DFT results

Compound; Space group; Method; Result
RbOsCl2F6; Pmmn; r2SCAN+rVV10; "⟨V_Bader⟩(Rb) 26.2 Å^3; ⟨V_Bader⟩(Os) 10.5 Å^3; ⟨V_Bader⟩(Cl) 28.1 Å^3; ⟨V_Bader⟩(F) 16.4 Å^3"
intermetallic Ba2Ag3Ga5; Ibam; r2SCAN meta-GGA; "⟨V_Bader⟩(Ba) 26.5 Å^3; ⟨V_Bader⟩(Ag) 24.1 Å^3; ⟨V_Bader⟩(Ga) 21.2 Å^3"
yttrium zinc indium germanide (Y3ZnIn3Ge2); P-62m; r2SCAN meta-GGA; "⟨V_Bader⟩(Y) 17.2 Å^3; ⟨V_Bader⟩(Zn) 18.3 Å^3; ⟨V_Bader⟩(In) 25.1 Å^3; ⟨V_Bader⟩(Ge) 28.5 Å^3"
barium aluminum germanide (Ba2Al3Ge); Pmm2; r2SCAN meta-GGA; "⟨V_Bader⟩(Ba) 30.2 Å^3; ⟨V_Bader⟩(Al) 26.7 Å^3; ⟨V_Bader⟩(Ge) 40.1 Å^3"
Sr2GaGeSe5; Cmc21; r2SCAN+rVV10; "⟨V_Bader⟩(Sr) 19.0 Å^3; ⟨V_Bader⟩(Ga) 14.2 Å^3; ⟨V_Bader⟩(Ge) 16.7 Å^3; ⟨V_Bader⟩(Se) 32.1 Å^3"
intermetallic Ca2Rh3; Cmce; r2SCAN meta-GGA; "⟨V_Bader⟩(Ca) 13.9 Å^3; ⟨V_Bader⟩(Rh) 24.6 Å^3"
Br8 O1 Re2; P-1; r2SCAN+rVV10; "⟨V_Bader⟩(Re) 13.6 Å^3; ⟨V_Bader⟩(O) 12.3 Å^3; ⟨V_Bader⟩(Br) 33.2 Å^3"
YNiAl; Pbcm; r2SCAN meta-GGA; "⟨V_Bader⟩(Y) 16.4 Å^3; ⟨V_Bader⟩(Ni) 24.0 Å^3; ⟨V_Bader⟩(Al) 14.2 Å^3"
B1 Ni4 P1; C2/c; r2SCAN meta-GGA; "⟨V_Bader⟩(Ni) 9.9 Å^3; ⟨V_Bader⟩(B) 6.7 Å^3; ⟨V_Bader⟩(P) 12.6 Å^3"
YCuPH; P4/nmm; r2SCAN meta-GGA; "⟨V_Bader⟩(Y) 14.2 Å^3; ⟨V_Bader⟩(Cu) 11.8 Å^3; ⟨V_Bader⟩(P) 20.9 Å^3; ⟨V_Bader⟩(H) 8.3 Å^3"
Cs2Se3; Cmc21; r2SCAN+rVV10; "⟨V_Bader⟩(Cs) 38.8 Å^3; ⟨V_Bader⟩(Se) 35.8 Å^3"
lanthanum copper magnesium telluride (LaCuMgTe3); P21/m; r2SCAN+rVV10; "⟨V_Bader⟩(La) 23.2 Å^3; ⟨V_Bader⟩(Cu) 14.5 Å^3; ⟨V_Bader⟩(Mg) 6.6 Å^3; ⟨V_Bader⟩(Te) 41.1 Å^3"
intermetallic Rb3Na2TlBi2; P3m1; r2SCAN+rVV10; "⟨V_Bader⟩(Rb) 33.2 Å^3; ⟨V_Bader⟩(Na) 13.7 Å^3; ⟨V_Bader⟩(Tl) 45.3 Å^3; ⟨V_Bader⟩(Bi) 72.0 Å^3"
intermetallic Fe5Rh; P4/mmm; r2SCAN meta-GGA; "⟨V_Bader⟩(Fe) 11.5 Å^3; ⟨V_Bader⟩(Rh) 16.1 Å^3"
Sr3B2Se6; C2/c; r2SCAN+rVV10; "⟨V_Bader⟩(Sr) 19.3 Å^3; ⟨V_Bader⟩(B) 8.4 Å^3; ⟨V_Bader⟩(Se) 35.3 Å^3"
In2 Mo1 O8 Te1; Cmmm; r2SCAN meta-GGA; "⟨V_Bader⟩(In) 11.4 Å^3; ⟨V_Bader⟩(Mo) 9.9 Å^3; ⟨V_Bader⟩(Te) 11.3 Å^3; ⟨V_Bader⟩(O) 13.1 Å^3"